crystal, symmetry, functional, intensity reflection coefficient at 450 nm [%], intensity reflection coefficient at 550 nm [%], intensity reflection coefficient at 633 nm [%], intensity reflection coefficient at 650 nm [%]
orthorhombic AlRh2Sc8, "Imm2, no. 44", r²SCAN, 44, 51, 52, 53